{"compound": "orthorhombic BaMoON₂", "space_group": "C222₁, orthorhombic", "method": "DFT-r2SCAN", "b-axis electron effective mass [m0]": 0.48, "a-axis electron effective mass [m0]": 1.7, "electron m* (∥ c) [m0]": 2.7}
{"compound": "rhombohedral Sn₃Si₄C₃", "space_group": "R3m, rhombohedral", "method": "DFT-PBEsol", "volume per atom [Å³/atom]": 17.5}
{"compound": "monoclinic Ca₃Ag₂F₈", "space_group": "P2/m, monoclinic", "method": "DFT-r2SCAN", "electric field gradient Vzz at Ag [×10²¹ V/m²]": -8.46, "asymmetry parameter η of the Ag EFG tensor": 0.65}
{"compound": "CaBi3O7", "space_group": "Pnma", "method": "DFT-r2SCAN", "Bi 6s electron count per atom (filled states)": 1.4, "centre of gravity of the occupied Bi 6s states with respect to the Fermi energy [eV]": -8.65, "Bi 6p electron count per atom (filled states)": 1.2, "centre of gravity of the occupied Bi 6p states with respect to the Fermi energy [eV]": -4.02, "O 2p electron count per atom (filled states)": 5.0, "centre of gravity of the occupied O 2p states with respect to the Fermi energy [eV]": -2.56}
{"compound": "α-Na₂Si₂O₅", "method": "DFT-HSE06", "E_f [eV/atom]": -2.61, "observed": "formation enthalpy = -589.22 kcal/mol (α, 298 K, form stable above 951 K)"}
{"compound": "monoclinic IrI₂Cl", "space_group": "C2/m, monoclinic", "method": "r2SCAN+rVV10", "volume per atom [Å³/atom]": 29.9}
{"compound": "C30H30Er2N2O16", "space_group": "P-1", "method": "r2SCAN+rVV10", "remark": "4f levels left out", "calculated smallest direct gap [eV]": 3.51}
{"compound": "monoclinic K₂Ac₂NpS₆", "space_group": "C2/m, monoclinic", "method": "r2SCAN+rVV10", "electric field gradient Vzz at K [×10²¹ V/m²]": -1.08, "asymmetry parameter η of the K EFG tensor": 0.13, "K quadrupolar coupling constant CQ (absolute value) [MHz]": 1.58, "maximum potassium nuclear quadrupole resonance (NQR) frequency [MHz]": 0.790, "electric field gradient Vzz at Ac [×10²¹ V/m²]": 20.3, "asymmetry parameter η of the Ac EFG tensor": 0.10}
{"compound": "trigonal Ba₃CrNb₂O₉", "space_group": "P3̄m1, trigonal", "method": "r2SCAN+U", "volume per atom [Å³/atom]": 13.3}
{"compound": "hexagonal Mg₂CuIn", "space_group": "P6₃/mmc, hexagonal", "method": "DFT-r2SCAN", "calculated band gap [eV]": 0.00}
{"compound": "Mo2GaC MAX phase", "space_group": "P63/mmc", "system": "at 600 K", "method": "DFT-r2SCAN", "frequency at which the normalised accumulated lattice thermal conductivity reaches 50% [1/cm]": 112, "frequency at which the normalised accumulated lattice thermal conductivity reaches 90% [1/cm]": 223}
{"compound": "monoclinic Y₄SiI₅", "space_group": "C2/m, monoclinic", "method": "r2SCAN+rVV10", "real part of the dielectric function at 633 nm": 4.6, "optical dielectric constant (imaginary part, 633 nm)": 7.2}
{"compound": "monoclinic RhGeTe₄", "space_group": "C2/m, monoclinic", "method": "r2SCAN+rVV10", "net spin moment [μB per atom]": 0.00}
{"compound": "orthorhombic CaLaIrNi", "space_group": "Amm2, orthorhombic", "method": "DFT-PBEsol", "volume per atom [Å³/atom]": 22.1}
{"compound": "Y2ZnSn", "space_group": "P21/m", "system": "(010) surface, 8.4 Å film", "method": "DFT-r2SCAN", "γ_surf [J m-2]": 1.15}
{"compound": "In(SeO3)F", "space_group": "P-1", "method": "DFT-r2SCAN", "mn* at 33° to the bc-plane normal [m0]": 0.70, "electron m* at 21° relative to [11̄1̄] [m0]": 0.75, "electron m* at 5° relative to [110] [m0]": 1.3}
{"compound": "orthorhombic Sr₃IrGe₃", "space_group": "Cmcm, orthorhombic", "method": "DFT-r2SCAN", "E_f [eV/atom]": -0.62}
{"compound": "P63/mmc Mg(0001) on I4/m Nb5Se4(110)", "method": "r2SCAN+rVV10", "work of separation per unit area [J m-2]": 1.06, "shortest film–substrate distance [angstrom]": 2.75, "junction contact potential [eV]": 0.0768}
{"compound": "monoclinic MnGa₂I₂Cl₆", "space_group": "C2/m, monoclinic", "method": "r2SCAN+U+rVV10", "saturation magnetisation μ_0M_s [T]": 0.18}
{"compound": "HoPaSi2O8", "space_group": "I-4m2", "method": "DFT-r2SCAN", "remark": "4f levels left out", "calculated band gap [eV]": 3.44}
{"compound": "Sn4GeS5", "space_group": "I4", "method": "DFT-r2SCAN", "electron DOS effective mass [m0]": 1.9, "effective density of states in the conduction band at 300 K [cm^-3]": 6.8e+19, "energy of the next conduction band above the lowest one [eV]": 0.40, "mh [m0]": 0.34, "mdh* [m0]": 1.2, "NV (300 K) [cm^-3]": 3.5e+19}
{"compound": "C6H8N10O10", "space_group": "P-1", "system": "at 1.5 GPa", "method": "mBJ", "calculated direct band gap [eV]": 2.901}
{"compound": "tetragonal Bi₂CuO₄", "space_group": "I4/mmm, tetragonal", "method": "DFT-HSE06", "E_f [eV/atom]": -0.88}
{"compound": "ZrAgSn2", "space_group": "P4/nmm", "method": "DFT-r2SCAN", "partial DOS of Zr 4d states at EF per eV and Zr atom": 1.03, "partial DOS of Ag 4d states at EF per eV and Ag atom": 0.067, "partial DOS of Sn 5s states at EF per eV and Sn atom": 0.028, "partial DOS of Sn 5p states at EF per eV and Sn atom": 0.28}